First-principles data

Task: estimate the DFT-LDA result for In5AlSb4As2 [Cm, monoclinic].
Answer: unit-cell volume 737.2 Å³ and number of formula units Z 2

Q: What does DFT (PBEsol) give for orthorhombic terbium manganite?
A: The volume of the unit cell (20 atoms) is 221.2 Å³.

Q: What does vdW-DF-cx give for WMo2Si [P4_2/mmc, tetragonal]?
A: The unit cell volume is 116.6 Å³, the number of formula units Z is 2 and the volume per atom is 14.57 Å³.

Task: estimate the r²SCAN+rVV10 result for BaYbI4 [P2/m, monoclinic].
Answer: volume of the conventional unit cell 272.6 Å³ and number of atoms in the cell 6

Task: estimate the DFT-LDA result for LiZn2AlTe4 [I-42m].
Answer: cell volume (Z = 2) 439.8 Å³

Task: estimate the r²SCAN+rVV10 result for WMoTe4 [P-6m2].
Answer: cell volume V 154.1 Å³ and number of formula units Z 1

Task: estimate the r2SCAN meta-GGA result for Zr6SnSi2 [P-62m, hexagonal].
Answer: unit-cell volume 375.5 Å³, number of formula units Z 2 and volume per atom 20.86 Å³

Q: What does MACE-MPA-0 (machine-learned potential) give for BaCa2Mg2Sn2 [R-3m, rhombohedral]?
A: The unit cell volume (hexagonal axes, 21 atoms) is 662.2 Å³.

Q: What does PET-OMat-S (machine-learned potential) give for Mo6TlTe8 [R-3, rhombohedral]?
A: The unit cell volume (hexagonal axes, Z = 3) is 1179 Å³.

Q: What does DFT (PBEsol) give for D022 tantalum trialuminide [I4/mmm, tetragonal]?
A: The volume of the conventional unit cell is 124.4 Å³, the number of formula units Z is 2 and the volume per atom is 15.55 Å³.

Task: estimate the PET-MAD-S 1.6 (machine-learned potential) result for Y6Ga6Se2S [C2/m, monoclinic].
Answer: volume of the unit cell 659.1 Å³, number of atoms in the cell 30 and volume per atom 21.97 Å³

Task: estimate the DFT (PBEsol) result for Zr4AsSe5 [C2/m].
Answer: conventional cell volume 455.6 Å³ and number of formula units Z 2